DFT results

CuTi3 in Pm-3m, No. 221 | optB88-vdW | conventional cell volume: 61.87 Å³ | number of atoms in the cell: 4
VTaZrSi6 in P2, No. 3 | BLYP | unit-cell volume (Z = 1): 140.0 Å³ | volume per atom: 15.56 Å³
AgAuSc in P4/mmm, No. 123 | TM | conventional cell volume (6 atoms): 108.6 Å³
Ta11Se2S3 in P21/m | r2SCAN+rVV10 | unit cell volume (32 atoms): 553.0 Å³